DFT results

A vacancy on the O sublattice (VO) in yttrium molybdate (P-42_1m) (8f site at (0.04, 0.81, 0.1), most favorable growth conditions for the defect) was studied in r2SCAN with HSE06 band edges (remark: further charges may be stable), where its formation energy in the +2 charge state with the Fermi level at the valence band maximum equals -4.46 eV, its formation energy in the +1 charge state with the Fermi level at the valence band maximum equals -1.14 eV and its formation energy in the 0 charge state with the Fermi level at the valence band maximum equals 2.88 eV. Cu2NiSn (P4/mmm) was studied in DFT-r2SCAN, where its ratio of absorption cross-section to particle volume for a small sphere suspended in water at wavelengths of 400 to 700 nm equals 21 μm²/μm³ and its ratio of absorption cross-section to particle volume for a small sphere suspended in water at wavelengths of 700 to 1350 nm equals 6.3 μm²/μm³. Mg3Ga12Sn (P4/mmm) was studied in DFT-r2SCAN, where its formation energy per atom equals 0.03 eV/atom. Within DFT-r2SCAN, SrCaRh (Pmma) is found to have a mean atoms-in-molecules (AIM) charge on Sr of 1.17 e, a mean atoms-in-molecules (AIM) charge on Ca of 1.00 e and a mean atoms-in-molecules (AIM) charge on Rh of -2.18 e. The (01-12) surface of Ca2YSbO6 (R-3) (ending in O over O and YSb, from the bulk band edges) was studied in DFT-r2SCAN, where its surface ionization potential (IP) equals 6.01 eV. Within r2SCAN+rVV10, a (22-1)-oriented surface of Cd2SbAs3 (C2) is found to have a surface energy σ of 0.61 J/m^2. Rh5AgZn6 (Immm) was studied in DFT-r2SCAN, where its average vacancy-set energy equals 1.31 eV. Within r2SCAN+U, double perovskite Ba2NiMoO6 (Fm-3m) is found to have a root-mean-square displacement of Ba along one axis at 298 K of 0.074 Å, a root-mean-square displacement of Ni along one axis at 298 K of 0.067 Å, a root-mean-square displacement of Mo along one axis at 298 K of 0.055 Å and a root-mean-square displacement of O along one axis at 298 K of 0.080 Å. Pt2ThSe4 (I4_1/a) (gap: HSE06, wavelength: 248, period: 100, width: 30, height: 150) was studied in r2SCAN+D4 with the gap of HSE06, with independent particles, where its 248 nm refractive index (RI) of the film equals 2.88 and its extinction coefficient κ of the film at a wavelength of 248 nm equals 1.70. Within r2SCAN+DMFT at 600 K with a fixed double counting, FeCo7 (Fm-3m) is found to have a resistivity change with the assumed scattering rate scaled by 0.1 of 41 % and a κe(600 K) from paramagnetic DMFT of 49.6 W/m·K. Within DFT-r2SCAN, MnFe4Pt3Ni2 (C2/m) is found to have a length of lattice vector a of 8.239 Å, a lattice parameter b of 3.781 Å and a lattice parameter c of 8.456 Å. Within DFT-r2SCAN, SmFe2Ge2 (I4/mmm) is found to have an unscreened plasma frequency of 3.88 eV, a Fermi-surface rms average of vF of 5.46 ×10⁵ m/s, a ρλ of 19.9 ×10⁻¹⁶ Ω m², a minimum plasma frequency of 3.70 eV, a maximum plasma frequency of 4.23 eV and a ρ0λ along the best axis of 19.4 ×10⁻¹⁶ Ω m². Within DFT-r2SCAN, europium orthovanadate (I4_1/amd) is found to have an unsigned quadrupole coupling constant (QCC) of O of 1.25 MHz and a position of the highest-frequency peak in the oxygen NQR spectrum of 0.346 MHz. Cs2Sr(SeO3)2 (R-3m) was studied in DFT-r2SCAN, where its unsigned quadrupole coupling constant (QCC) of Sr equals 18.6 MHz, its position of the highest-frequency peak in the strontium NQR spectrum equals 3.10 MHz, its electric field gradient Vzz at Se equals -32.8 ×10²¹ V/m², its EFG asymmetry parameter η at the Se site equals 0.00, its electric field gradient Vzz at O equals 13.5 ×10²¹ V/m² and its EFG asymmetry parameter η at the O site equals 0.10. Within DFT-r2SCAN, a (10-10)-oriented surface of Bi6SeO12 (R-3) is found to have a surface energy σ of 0.31 J/m^2. Within DFT-r2SCAN, FeSi-type RuSi (P213) is found to have a κL along a at room temperature (BTE, r2SCAN) of 16.03 W/m·K, a r2SCAN lattice thermal conductivity κL in the b direction at room temperature from the phonon Boltzmann equation of 16.03 W/m·K, a κL,c(300 K) from DFT (r2SCAN) + phonon BTE of 16.03 W/m·K, a MFP below which phonons contribute 50% of κ_lat at room temperature (r²SCAN, BTE) of 71.8 nm, a directionally averaged lattice thermal conductivity κl at room temperature for a monoisotopic composition (Peierls–Boltzmann equation, r2SCAN) of 16.70 W/m·K and a 4-phonon to total scattering rate ratio for heat-carrying modes (phonon BTE, r2SCAN, 300 K) of 3.5 %. Within PET-OMat-S (machine-learned potential), a substitutional Pb impurity at the Mo site (PbMo) in molybdenum mononitride (P3m1) (1 out of 18) is found to have a ΔE_sub of 4.91 eV. Within DFT-r2SCAN, Li3Ni7TiO11 (Cm) (remark: the magnetic order is undecided) is found to have a total magnetic moment per atom of 0.05 μB/atom. Within DFT-r2SCAN, CaLa2YS4 (P2/m) is found to have a reflectance dip wavelength of 400 nm and a minimum reflectance of the dip of 6 %. A self-trapped electron polaron in δ-strontium metasilicate was studied in DFT-r2SCAN (remark: no self-trapped carrier was found), where its EST equals 0.00 eV. Within DFT-r2SCAN, TmNi4P2 (P4_2/mnm) is found to have a first-neighbor distance r(Ni–P) of 2.28 Å and a first-neighbor distance r(Tm–P) of 2.77 Å. Within DFT-r2SCAN, the (001) surface of Ac2ThV2N6 (I4/mmm) is found to have a surface energy σ of 0.75 J/m^2. A15 Nb3Rh ((001)-plane biaxial strain: +0.75%) was studied in DFT-HSE06, where its frequency of the lowest Γ-point optical mode (negative values denote imaginary frequencies) equals 108.2 1/cm. Within DFT-r2SCAN, Ba2ZnIrO6 (Fm-3m) is found to have an avg. on-site spring constant k of Ba of 109 N/m, an avg. on-site spring constant k of Zn of 100 N/m, an avg. on-site spring constant k of Ir of 693 N/m and an avg. on-site spring constant k of O of 164 N/m.